First-principles data

Q: What does r2SCAN give for Mg3Mo2O8(SeO3) (space group P-1)?
A: The C44 is 42.6 GPa, the C55 is 51.5 GPa, the C66 is 44.2 GPa, the C14 is 3.3 GPa, the C15 is 8.7 GPa and the C16 is -0.1 GPa.

Task: estimate the r2SCAN+rVV10 result for Ba8P5At (space group I-4).
Answer: density-of-states mass of conduction electrons 0.67 mₑ, effective density of states for electrons at room temperature 1.4e+19 cm⁻³, gap to the next-higher conduction band 0.07 eV, m_h* 1.0 mₑ, DOS effective mass m*_DOS (holes) 0.99 mₑ and effective density of states in the valence band at room temperature 2.5e+19 cm⁻³